We ran r²SCAN+rVV10 on TiRhAs (space group Pnma, orthorhombic) and found that its magnetic moment is 0.00 μB per formula unit.
When Gd5Pd2In4 (space group Pbam, orthorhombic) is calculated with PBE+U (remark: another spin order may be lower), the magnetic moment is 37.08 μB per formula unit.
We ran HSE06+D3 on calcite-type FeBO3 (remark: D3 may have made this false; in its own antiferromagnetic order) and found that its magnetic moment is 0.00 μB per formula unit.
When NaTlCaLu4O8 (space group P2/c, monoclinic) is calculated with r²SCAN, the magnetic moment is 0.00 μB per formula unit.
When TiAg3 (space group P6_3/mmc, hexagonal) is calculated with LDA, the magnetic moment is 0.26 μB per formula unit.
We ran HSE06 on ZrTi3CrN5 (space group I4mm) (remark: another spin order may be lower) and found that its magnetic moment is 2.30 μB per formula unit.
When CrAlF6 (space group R-3) is calculated with PBEsol, the magnetic moment is 3.00 μB per formula unit.
When Co2B (space group I4/mcm, tetragonal) is calculated with LDA, the magnetic moment is 1.60 μB per formula unit.
We ran r²SCAN on BaLuCuTe2S (space group Cmcm, orthorhombic) and found that its magnetic moment is 0.00 μB per formula unit.
We ran PBE+rVV10L on MnSe2 (space group Fd-3m, cubic) (remark: another spin order may be lower) and found that its magnetic moment is 2.91 μB per formula unit.
When Rh2Te3 (space group R-3c, rhombohedral) is calculated with r²SCAN, the magnetic moment is 0.00 μB per formula unit.
When Sr2HfRuO6 (space group I4/m) is calculated with WC, the magnetic moment is 2.0 μB per formula unit.
We ran r²SCAN+rVV10 on NaSr5Ca2MnMo7O32 (space group P-4, tetragonal) and found that its magnetic moment is 0.00 μB per formula unit.
We ran r²SCAN on Ti3TaAl2C2 (space group P3m1, trigonal) and found that its magnetic moment is 0.00 μB per formula unit.
When Na4Zn2Sn3O10 (space group Cm, monoclinic) is calculated with r²SCAN, the magnetic moment is 0.00 μB per formula unit.
We ran AM05 on NaRuO3 (space group R-3c) (remark: not the ground state; doubtful) and found that its magnetic moment is 0.52 μB per formula unit.
We ran r²SCAN on LiMg2ZnInO5 (space group Cm, monoclinic) and found that its magnetic moment is 0.00 μB per formula unit.
When NaScMg2Hf2 (space group P-6m2, hexagonal) is calculated with r²SCAN+rVV10 (remark: the magnetic order is undecided), the magnetic moment is 0.34 μB per formula unit.
When TiVO3 (space group R3c, rhombohedral) is calculated with r²SCAN (remark: not the ground state), the magnetic moment is 2.96 μB per formula unit.
We ran PBEsol on NaLiMgCoF6 (space group R3, rhombohedral) (remark: another spin order may be lower) and found that its magnetic moment is 3.0 μB per formula unit.
We ran HSE06+D3 on SnS (space group Pnma, orthorhombic) and found that its magnetic moment is 0.00 μB per formula unit.
We ran r²SCAN+rVV10 on elpasolite Cs2KYF6 and found that its magnetic moment is 0.00 μB per formula unit.
When Si4N5 (space group C2/m, monoclinic) is calculated with r²SCAN, the magnetic moment is 0.00 μB per formula unit.
When Mg6ScHf5N12 (space group F222, orthorhombic) is calculated with r²SCAN, the magnetic moment is 0.00 μB per formula unit.